Simulation summary

Compound, Space group, Theory, Result
CaBe2Ge2-type SrPt2As2, -, PET-OMat-S (machine-learned potential), conventional cell volume (Z = 2) 205.3 Å³; volume per atom 20.54 Å³
Ag2Al2TeSe3, Fmm2, r²SCAN, conventional cell volume 830.3 Å³; number of formula units Z 4; volume per atom 25.95 Å³
fergusonite YNbO4, C2/c, r2SCAN+U, conventional cell volume (24 atoms) 295.4 Å³
NiIr2Zn, C2/m, r²SCAN, conventional cell volume 106.1 Å³; number of atoms in the cell 8
In6AlGa3P10, C2, r²SCAN, conventional cell volume (40 atoms) 941.1 Å³
NbTiCo4, F-43m, GGA-PBEsol, conventional cell volume (24 atoms) 286.2 Å³; volume per atom 11.92 Å³
NaZnAs, P4/nmm, PET-OMat-S (machine-learned potential), conventional cell volume 125.7 Å³; number of atoms in the cell 6
Sr3Ga2O6, R-3, r²SCAN, conventional cell volume (hexagonal axes) 1604 Å³; number of formula units Z 9
Ru7Al2, P-3m1, GGA-PBEsol, conventional cell volume (Z = 1) 122.1 Å³
Au2BrCl, Cmm2, r2SCAN+rVV10, conventional cell volume (8 atoms) 208.1 Å³
LaRuGa5, P4/mmm, r²SCAN, conventional cell volume 136.6 Å³; number of formula units Z 1; volume per atom 19.51 Å³
Cu2ZrS3, C2/m, PET-OMAD-S (machine-learned potential), conventional cell volume (Z = 4) 433.7 Å³; volume per atom 18.07 Å³
NbMoO4, I-4m2, PET-OMAD-S (machine-learned potential), conventional cell volume 134.8 Å³; number of formula units Z 2
molybdenum dinitride (MoN2), P6_3/mmc, r²SCAN, conventional cell volume 56.64 Å³; number of formula units Z 2
Ir2In2B, Immm, HSE, conventional cell volume 157.9 Å³; number of formula units Z 2
Nb3Al5, Pmmm, PET-OMAD-S (machine-learned potential), conventional cell volume (Z = 1) 128.4 Å³; volume per atom 16.05 Å³
KLiB2O3F2, R32, HSE, conventional cell volume (hexagonal axes) 306.4 Å³; number of formula units Z 3
Sc2Ge2Te5, P-3m1, rev-vdW-DF2, conventional cell volume 256.8 Å³; number of atoms in the cell 9
Ba5Bi3, P6_3/mcm, r²SCAN, conventional cell volume 723.7 Å³; number of formula units Z 2
ZrRhAu2, P4/mmm, r²SCAN, conventional cell volume (4 atoms) 68.76 Å³
CS14, R-3m, HSE06+D3, conventional cell volume (hexagonal axes) 1255 Å³; number of atoms in the cell 45
AgPd3F9, C2/c, r²SCAN, conventional cell volume (Z = 4) 803.9 Å³
Sc9Ti4N14, P-1, r²SCAN, conventional cell volume (Z = 1) 300.0 Å³
cubic ScPb2TaO6, Fm-3m, PET-MAD-S 1.6 (machine-learned potential), conventional cell volume 537.7 Å³; number of atoms in the cell 40
rock-salt lanthanum monosulfide, -, optB88-vdW, conventional cell volume 203.3 Å³; number of formula units Z 4
NiV3O6, Ia-3, r²SCAN, conventional cell volume 800.8 Å³; number of atoms in the cell 80; volume per atom 10.01 Å³
ZnS2C2O6F6, R-3, MACE-MPA-0+D3(BJ) (machine-learned potential), conventional cell volume (hexagonal axes) 695.4 Å³; number of formula units Z 3
Sb4SSeTe4, Pm, r2SCAN+D3(BJ), conventional cell volume 302.5 Å³; number of atoms in the cell 10
MnOs2Al3, Cmmm, r²SCAN, conventional cell volume (Z = 2) 163.5 Å³
V4Fe4Zn3Cu, I4mm, GGA-PBEsol, conventional cell volume (Z = 2) 284.7 Å³
Mg2Cd4Se5Te, Cm, r²SCAN, conventional cell volume (24 atoms) 698.4 Å³
NaLi2Zn3Sb3, P3m1, r²SCAN, conventional cell volume 191.7 Å³; number of atoms in the cell 9; volume per atom 21.30 Å³